Calculated properties

Crystal; Space group; Case; Functional; Frequency ω at which the normalized cumulative κL of 100 nm grains reaches 50% [cm^-1]; Frequency ω at which the normalized cumulative κL of 100 nm grains reaches 90% [cm^-1]
SnZn2Se4; #121; T = 600 K; r²SCAN+rVV10; 42; 81
SrAs2O6; #162; T = 300 K; r2SCAN meta-GGA; 117; 368
double perovskite RuErBa2O6; -; T = 600 K; r2SCAN meta-GGA; 112; 228
CrAlZnO4; #74; T = 600 K; r²SCAN+U; 119; 318
Mn2CuCaBa2F14; #15; T = 300 K; r²SCAN+U; 43; 220
Al2SrTe4; #125; T = 600 K; r²SCAN+rVV10; 42; 304
MnPSe4; #12; T = 300 K; r²SCAN+rVV10; 69; 146
Cr5Ge3; #140; T = 600 K; r2SCAN meta-GGA; 76; 205
CdCaBaSb2; #36; T = 300 K; r²SCAN+rVV10; 45; 108
Y6BaSi3B6O24F2; #156; T = 600 K; r2SCAN meta-GGA; 60; 255
CuCaN; #131; T = 300 K; r2SCAN meta-GGA; 130; 247
SnTeSe; #12; T = 600 K; r²SCAN+rVV10; 50; 94